DFT results

Q: What does r2SCAN give for a (0 1 0)-oriented Co2BeN2 surface in #6?
A: The surface energy is 1.44 J/m2.

Q: What does r2SCAN+rVV10 give for Mg5N2S2 in #164?
A: The volume is 14.0 Å³/atom.

Q: What does PBEsol give for AgAu2 in #139?
A: The resistivity times mean free path, ρλ (in the basal plane) is 9.361 10⁻¹⁶ Ω m² and the resistivity times mean free path, ρλ (along c) is 8.486 10⁻¹⁶ Ω m².

Q: What does r2SCAN give for LiTb5Sn3 in P63/mcm?
A: The shear modulus is 34.6 GPa, the Young's modulus is 87.5 GPa, the Poisson ratio is 0.26, the density is 7.96 g/cm³, the hydrostatic bulk modulus is 61.4 GPa and the universal anisotropy index is 0.08.

Task: estimate the r2SCAN+rVV10 result for Sb2TeSe5 in #63.
Answer: electrons per atom (filled shells, Sb 5s) 1.9, band centre from the Fermi level (filled shells, Sb 5s) -8.65 eV, electrons per atom (filled shells, Sb 5p) 2.5, electrons per atom (filled shells, Te 5s) 1.9, band centre from the Fermi level (filled shells, Te 5s) -12.01 eV and electrons per atom (filled shells, Te 5p) 3.3

Task: estimate the r2SCAN result for SnMgCa in #189.
Answer: mean Bader charge (Ca) 1.36 e, mean Bader charge (Mg) 1.40 e and mean Bader charge (Sn) -2.75 e

Q: What does r2SCAN give for a (1 1 0)-oriented Sn10Y11 surface in #139 (terminated by 2 Sn, with 2 Sn and YSn2 beneath and, on the other side, terminated by 2 Sn, with YSn2 beneath)?
A: The mean surface energy is 1.02 J/m² and the mean tensile surface stress averaged over directions is 1.4 N/m.

Task: estimate the r2SCAN+SOC result for Zr4CdGa in I422 (+2% uniaxial strain along [110], other dimensions held).
Answer: density of states within about 0.2 eV of the Fermi level 1.019 states/eV per atom, energy relative to the unstrained cell 4.124 meV/atom and uniaxial stress, positive in tension 3.087 GPa

Q: What does r2SCAN give for Zn3PtSc6 in #11?
A: The electrons per atom (filled shells, Sc 3d) is 2.0, the band centre from the Fermi level (filled shells, Sc 3d) is -1.59 eV, the electrons per atom (filled shells, Pt 5d) is 9.0, the band centre from the Fermi level (filled shells, Pt 5d) is -4.02 eV, the electrons per atom (filled shells, Zn 3d) is 9.9 and the band centre from the Fermi level (filled shells, Zn 3d) is -7.19 eV.

Q: What does r2SCAN give for the (111) surface of WMo2 in Fmmm (ending in Mo over W)?
A: The outer atoms move out from slab middle (Mo) is -0.20 Å.

Task: estimate the r2SCAN result for AuBiOSe in #4.
Answer: distance to the next valence band 0.00 eV

Q: What does r2SCAN+rVV10 give for DyCo(CN)6·4H2O in Cmcm?
A: The electrons per atom (filled shells, Dy 5d) is 1.3, the band centre from the valence band top (filled shells, Dy 5d) is -3.36 eV, the electrons per atom (filled shells, Co 3d) is 7.6, the band centre from the valence band top (filled shells, Co 3d) is -1.72 eV, the electrons per atom (filled shells, C 2p) is 2.5 and the band centre from the valence band top (filled shells, C 2p) is -2.84 eV.

Task: estimate the r2SCAN result for Al2NiMn in #123.
Answer: volume 12.7 Å³/atom

Task: estimate the r2SCAN result for Rh2NiMgN in #123.
Answer: permittivity at 633 nm (ε1) -8.6 and permittivity at 633 nm (ε2) 16

Q: What does r2SCAN give for FrAgGeF6 in P312?
A: The energy of formation is -2.49 eV/atom.

Task: estimate the r2SCAN result for Sr3InSn3 in C2/m.
Answer: field gradient Vzz (In) 2.10 ×10²¹ V/m², field gradient's asymmetry (In) 0.88, quadrupole coupling size (In) 39.2 MHz and highest NQR line (In) 6.10 MHz